DFT results

| Crystal | Space group | experiment | Functional | Result |
|---|---|---|---|---|
| Fe8Co7Pd | Pm-3m | - | GGA-PBEsol | phonon-limited resistivity at 300 K along the best direction 3.00 μΩ cm; mean spin polarisation of a current that phonons alone scatter 96 %; size of the mean spin polarisation of a current that phonons alone scatter 96 %; largest spin polarisation along any direction of a current that phonons alone scatter 96 % |
| cadmium telluride (CdTe) | - | density = 5.8544 g/cm³ (cubic, single crystal, 298 K), cohesive energy = 2.08 eV per atom (β, 298 K) | r2SCAN+rVV10 | density 5.75 g/cm³; cohesive energy 2.43 eV/atom |
| (N₂H₅)₄(P₄O₁₂) | P1̄, triclinic | - | r2SCAN+rVV10 | bulk over shear modulus 2.41; longitudinal sound speed 4.62 km/s; transverse sound speed 2.39 km/s; mean sound speed 2.68 km/s; Debye temperature 385 K; minimum lattice thermal conductivity 1.2 W/(m K) |
| gallium tribromide (GaBr₃) | P2₁/c, monoclinic | - | HSE | theoretical least direct gap 4.45 eV; theoretical band gap with spin-orbit coupling 4.36 eV |
| Ba₂In₂Bi₂P | C2/m, monoclinic | - | r2SCAN+rVV10 | plasma frequency 4.52 eV; rms Fermi velocity 9.80 ×10⁵ m/s; resistivity times mean free path 25.1 ×10⁻¹⁶ Ω m²; lowest plasma frequency 1.06 eV; highest plasma frequency 5.68 eV; resistivity times mean free path along best axis 16.0 ×10⁻¹⁶ Ω m² |
| MnTa₂S₅ | Cmcm, orthorhombic | - | r2SCAN+rVV10 | mean Bader basin volume (Mn) 12.0 Å³; mean Bader basin volume (Ta) 12.1 Å³; mean Bader basin volume (S) 25.3 Å³ |
| MnAlF5 | C2/c | MnAlF5 (phase not stated): ordered moment = 4.05 μB (for Mn, 1.2 K) | r2SCAN+U | largest spin moment within a sphere 4.20 μB |
| TiPtAl | P63/mmc | - | r²SCAN | quadrupole coupling size (Al) 10.9 MHz; highest NQR line (Al) 3.26 MHz |